{"compound": "zirconium rhodium phosphide ZrRhP", "space_group": "Pnma, #62", "system": "(112) slab", "method": "r2SCAN", "surface energy [J m⁻²]": 1.99}
{"compound": "La-Ni-Ga compound La₂Ni₁₆Ga", "space_group": "R3m, #160", "system": "(10-11) slab", "method": "r2SCAN", "surface energy [J m⁻²]": 1.76}